{"formula": "AlN(10-10) with a Mo2C overlayer", "xc": "r²SCAN", "interface energy [J/m²]": 2.80}
{"formula": "LiInCl2", "sg": "#46", "xc": "r²SCAN+rVV10", "electrons per atom (filled shells, In 5s)": 1.7, "band centre from the valence band top (filled shells, In 5s) [eV]": -2.60, "electrons per atom (filled shells, In 5p)": 0.9, "electrons per atom (filled shells, Cl 3p)": 5.6, "band centre from the valence band top (filled shells, Cl 3p) [eV]": -3.10}
{"formula": "ZrB2(10-11)/AlSb(110)", "xc": "r²SCAN+rVV10", "remark": "this method failed a lab check: work of separation", "work of separation [J/m²]": 1.73}
{"formula": "trirutile magnesium tantalate", "xc": "r²SCAN", "depth of the self-trapped electron's level [eV]": 1.51, "electron self-trapping energy [eV]": 0.32}
{"formula": "Nb4InSiC2", "sg": "#187", "case": "same cell size and shape as Nb4InGaC2", "xc": "HSE", "density of states within about 0.2 eV of the Fermi level [states/eV per atom]": 0.363}
{"formula": "SrIn2S4", "sg": "Fddd", "xc": "r²SCAN+rVV10", "remark": "without LO-TO splitting", "highest zone-center phonon [cm⁻¹]": 368}
{"formula": "TiP-type hafnium phosphide", "sg": "#194", "case": "(0001) facet, a half layer of P termination above Hf", "xc": "r²SCAN", "outer atoms move out from slab middle (P) [Å]": -0.06}
{"formula": "C17H18BrO2P", "sg": "P-1", "xc": "r²SCAN+rVV10 shifted to the HSE06 gap", "onset of direct absorption at 1 per μm [eV]": 4.86, "theoretical onset above band gap [eV]": 0.13, "onset of direct absorption at 10 per μm [eV]": 4.95, "direct absorption at 589 nm [per μm]": 0.00, "efficiency of an ideal solar cell 0.5 μm thick by direct absorption [%]": 0.0}
{"formula": "C16H26FeSe2Si2", "sg": "#2", "xc": "HSE", "theoretical least direct gap [eV]": 4.95, "theoretical band gap with spin-orbit coupling [eV]": 4.88}
{"formula": "Na2SrP4O12", "sg": "#125", "xc": "r²SCAN", "quadrupole coupling size (Sr) [MHz]": 14.4, "highest NQR line (Sr) [MHz]": 2.39, "field gradient Vzz (P) [×10²¹ V/m²]": -8.18, "field gradient's asymmetry (P)": 0.60}
{"formula": "Ba2ZnP2", "sg": "Ibam", "case": "at 300 K", "xc": "r²SCAN+rVV10", "cubic forces at classical thermal displacements percent of harmonic": 21, "four phonon percent of heat carrying phonons scattering": 6, "tunnelling percent of conductivity": 6}
{"formula": "GeS2 (germanium disulfide)", "sg": "#137", "case": "Ni-on-Ge substitution (NiGe)", "xc": "r²SCAN+rVV10 with HSE06 band edges", "remark": "further charges may be stable", "unpaired electrons (charge 0)": 4, "unpaired electrons (charge -1)": 3, "unpaired electrons (charge -2)": 2}
{"formula": "zircon gadolinium vanadate", "xc": "r²SCAN+U", "magnetisation [T]": 0.00, "lead of parallel spins over the best other order [meV per magnetic atom]": -1}
{"formula": "SrAuAl", "sg": "#194", "xc": "r²SCAN", "reflectance (450 nm) [%]": 61, "reflectance (550 nm) [%]": 60, "reflectance (633 nm) [%]": 64, "reflectance (650 nm) [%]": 66}
{"formula": "glaserite-type Rb3LuP2O8", "xc": "r²SCAN", "lattice constant a [Å]": 5.644, "lattice constant c [Å]": 8.080}
{"formula": "Ba2CrTaO6", "sg": "#225", "xc": "r²SCAN+U", "electron effective mass [electron masses]": 0.70}